Computed values

MEAM (force field) predicts that CrFe (Pm-3m) has a cell volume V (Z = 1) of 23.70 Å³.
r²SCAN+rVV10 predicts that SrBaH3Cl (P3m1) has a unit cell volume (Z = 1) of 110.6 Å³ and a volume per atom of 18.44 Å³.
r²SCAN+rVV10 predicts that SnPt5Si (P4/mmm) has a volume of the unit cell of 110.2 Å³ and a number of formula units Z of 1.
DFT (PBEsol) gives SnS2 (Fd-3m) a unit cell volume of 1110 Å³, a number of formula units Z of 16 and a volume per atom of 23.13 Å³.